DFT results

Calculations on ScRh2Ag (P4/mmm) with BEEF-vdW yield a lowest zone-center optical phonon frequency (negative if imaginary) of 98.08 cm^-1.